Computed values

YSc2 (R-3m) | r²SCAN | interband ε2 (3 eV): 9.9 | interband ε2 (5 eV): 4.3
Sc4As3Te (P63/mmc) | r²SCAN | interband ε2 (3 eV): 12 | interband ε2 (5 eV): 9.0